Computed values

PBEsol run on In4 S3 Si1 (Fmmm) finished: unit cell volume = 681.5 Å³, number of atoms in the cell = 32
BEEF-vdW run on hP12-WB2 (P63/mmc) finished: unit cell volume (Z = 4) = 110.9 Å³
r²SCAN+rVV10 run on Cu2 Ge5 P8 Zn1 (C2) finished: volume of the conventional unit cell = 612.2 Å³, number of formula units Z = 2
r²SCAN run on Al2 Sc1 (I41/amd) finished: volume of the unit cell = 433.0 Å³, number of formula units Z = 8
PBE run on Al1 In2 N3 (P3m1) finished: volume of the conventional unit cell (12 atoms) = 170.4 Å³
r²SCAN+SOC run on Ag4 Pd1 Y1 (F-43m) finished: unit cell volume (24 atoms) = 451.7 Å³
r²SCAN run on Al2 F12 Li1 Na5 (R-3) finished: unit cell volume (hexagonal axes) = 669.0 Å³, number of atoms in the cell = 60
r²SCAN run on Cr1 Mg1 Nb2 O6 (R3) finished: unit cell volume (hexagonal axes) = 324.6 Å³, number of formula units Z = 3